First-principles data

Compound  Symmetry  System  Method  Remark  Result
vacancy-ordered double perovskite caesium hexachloroplatinate  Fm-3m, #225  conduction electrons  HSE06 + spin-orbit coupling  -  highest power factor over relaxation time (300 K) 10 ×10¹⁰ W/(m K² s); highest power factor over relaxation time (600 K) 24 ×10¹⁰ W/(m K² s); highest power factor over relaxation time (900 K) 32 ×10¹⁰ W/(m K² s)
monoclinic AlGaTe₃  Cc, #9  p-type conduction  HSE06 + spin-orbit coupling  -  highest power factor over relaxation time (300 K) 5.1 ×10¹⁰ W/(m K² s); highest power factor over relaxation time (600 K) 15 ×10¹⁰ W/(m K² s); highest power factor over relaxation time (900 K) 26 ×10¹⁰ W/(m K² s)
cubic CoFeGaTi  F-43m, #216  p-type conduction  r²SCAN + spin-orbit coupling  The undoped crystal's own electrons and holes change the coefficient by 10 μV/K or more up to 10¹⁹ per cm³ at 300 K, up to 10²⁰ at 600 K and up to 10²⁰ at 900 K, and the second set's often at heavier doping and lower temperature too. Those values hang on the gap, and on giving electrons and holes the same relaxation time. HSE06 gives these bands a gap of 1.01 eV  highest power factor over relaxation time (300 K) 8.1 ×10¹⁰ W/(m K² s); highest power factor over relaxation time (600 K) 17 ×10¹⁰ W/(m K² s); highest power factor over relaxation time (900 K) 24 ×10¹⁰ W/(m K² s)
Y3SbO7  Cmcm  holes  HSE06 + spin-orbit coupling  -  highest power factor over relaxation time (300 K) 6.4 ×10¹⁰ W/(m K² s); highest power factor over relaxation time (600 K) 16 ×10¹⁰ W/(m K² s); highest power factor over relaxation time (900 K) 22 ×10¹⁰ W/(m K² s)
rhombohedral AlO₂₄P₆Ta₃  R3, #146  conduction electrons  r²SCAN + spin-orbit coupling  The electrons are so heavy that they may hop rather than move in bands, which the calculation assumes  highest power factor over relaxation time (300 K) 3.7 ×10¹⁰ W/(m K² s); highest power factor over relaxation time (600 K) 4.0 ×10¹⁰ W/(m K² s); highest power factor over relaxation time (900 K) 3.7 ×10¹⁰ W/(m K² s)
monoclinic AgAlP₂Se₆  C2, #5  p-type conduction  r²SCAN + spin-orbit coupling  -  highest power factor over relaxation time (with a coefficient of at least 100 microvolt per K, 300 K) 5.9 ×10¹⁰ W/(m K² s)
monoclinic Cl₈Hg₂PdTl₂  C2/m, #12  p-type conduction  r²SCAN + spin-orbit coupling  The holes are so heavy that they may hop rather than move in bands, which the calculation assumes  highest power factor over relaxation time (300 K) 5.5 ×10¹⁰ W/(m K² s); highest power factor over relaxation time (600 K) 6.7 ×10¹⁰ W/(m K² s); highest power factor over relaxation time (900 K) 8.0 ×10¹⁰ W/(m K² s)
tetragonal H₅Rb₃Zn  I4/mcm, #140  p-type conduction  r²SCAN + spin-orbit coupling  -  highest power factor over relaxation time (300 K) 4.1 ×10¹⁰ W/(m K² s); highest power factor over relaxation time (600 K) 10 ×10¹⁰ W/(m K² s); highest power factor over relaxation time (900 K) 15 ×10¹⁰ W/(m K² s)